First-principles data

GeZr5 (P-62m) | MACE-MPA-0 (machine-learned potential) | volume 21.5 Å³ per atom
FePb2Rh4Zn (P4/mmm) | MACE-MPA-0 (machine-learned potential) | volume 16.2 Å³ per atom
O8S2ScTl (C2/m) | r2SCAN meta-GGA | volume 15.6 Å³ per atom
CCrGaMn (P-3m1) | r2SCAN meta-GGA | volume 11.3 Å³ per atom
Ca2O4Ti (I4/mmm) | r2SCAN meta-GGA | volume 12.4 Å³ per atom
AlPd7 (I4/mmm), -1.6% biaxial strain in the (001) plane | DFT (PBEsol) | volume 14.2 Å³ per atom
Cr6SbSe5 (P-62m) | r²SCAN+rVV10 | volume 19.4 Å³ per atom
ordered RhSn0.5Si0.5S (P2_1), 2 + 2 superlattice | DFT (PBEsol) | volume 16.8 Å³ per atom
Ni2RhTa (I4/mmm) | rMS-RPBEl | volume 12.9 Å³ per atom
ordered Cu3Ta0.5Nb0.5S4 (P-4m2) | r2SCAN meta-GGA | volume 20.7 Å³ per atom
Nb4Rh4SbSn3 (P-43m), -0.5% biaxial strain in the (111) plane | HSE03 | volume 19.2 Å³ per atom
Pd2Sn3Sr3 (Cmcm) | r2SCAN meta-GGA | volume 27.6 Å³ per atom
CaCuN (Cmcm) | r2SCAN meta-GGA | volume 17.0 Å³ per atom
stannite CdCu2SiTe4 (I-42m) | HSE06 hybrid DFT | volume 28.3 Å³ per atom
CCrGaTi (P6_3mc) | r2SCAN meta-GGA | volume 12.4 Å³ per atom
ordered CaNi2Ge0.5Si1.5 (P-4m2) | r2SCAN meta-GGA | volume 15.2 Å³ per atom
Ni2IrPd (Pmmm) | r2SCAN meta-GGA | volume 12.7 Å³ per atom
ClORh (F-43m) | r2SCAN meta-GGA | volume 17.2 Å³ per atom
BaBiBrCd (P4/nmm) | vdW-DF-C09 | volume 30.8 Å³ per atom
AgCu2Pd3 (P4/mmm) | DFT-LDA | volume 13.5 Å³ per atom
BaMoO3 (P4/mmm) | r²SCAN+U | volume 13.6 Å³ per atom
AsCl3 (R-3), at 3 GPa | rev-vdW-DF2 | volume 23.3 Å³ per atom
CoHf3Te (P2_1/m) | r2SCAN meta-GGA | volume 20.2 Å³ per atom
InZr2 (C2/m) | r2SCAN meta-GGA | volume 22.7 Å³ per atom
NbSiV2 (Ama2), -0.5% biaxial strain in the (100) plane | PET-MAD-S 1.6 (machine-learned potential) | volume 14.0 Å³ per atom
Sr6Ca6SnSi5 (P-6), +0.75% biaxial strain in the (0001) plane | PET-MAD-S 1.6+D3(BJ) (machine-learned potential) | volume 30.7 Å³ per atom
4H-SnS2 (P63mc), -2% uniaxial strain along [11-20] | r²SCAN+D3(BJ) | volume 22.7 Å³ per atom
AsTa (I4_1md), +0.5% uniaxial strain along [001] | r²SCAN+SOC | volume 17.4 Å³ per atom
L12 GeNi3 | LAK | volume 11.6 Å³ per atom
MoN3NbZr (P-3m1) | DFT (PBEsol) | volume 10.6 Å³ per atom
Ge2H8NO2P (P2_1/c) | r²SCAN+D3(BJ) | volume 11.8 Å³ per atom
As3Cu2RbZn2 (P-4m2) | r2SCAN meta-GGA | volume 20.9 Å³ per atom